First-principles data

monoclinic Al₂InN₄Sc (space group #10) was studied in SevenNet-0 (machine-learned potential), where its cell volume (8 atoms) equals 82.65 Å³.
Within r2SCAN meta-GGA, CuSc6Se5 (space group C2/m) is found to have a volume of the conventional unit cell of 487.0 Å³, a number of formula units Z of 2 and a volume per atom of 20.29 Å³.
Within MACE-MPA-0 (machine-learned potential), tetragonal BaBiNaO₆Zr (space group #129) is found to have a volume of the unit cell of 303.0 Å³ and a number of atoms in the cell of 20.
cubic strontium zirconate (space group #221) was studied in TPSS, where its cell volume equals 72.21 Å³, its number of atoms in the cell equals 5 and its volume per atom equals 14.44 Å³.
tetragonal GaIr₂Ta (space group #139) was studied in PET-OMat-S (machine-learned potential), where its conventional cell volume equals 122.6 Å³ and its number of formula units Z equals 2.
CuIn5Te8 (space group C2) was studied in r2SCAN meta-GGA, where its volume of the unit cell equals 978.6 Å³ and its number of atoms in the cell equals 28.
Within r2SCAN+rVV10, Ca2VWO6 (space group P21/c) is found to have a cell volume (Z = 2) of 228.4 Å³.
Ca2HgBr6 (space group C2/m) was studied in MACE-MPA-0+D3(BJ) (machine-learned potential), where its volume of the conventional unit cell equals 561.4 Å³ and its number of formula units Z equals 2.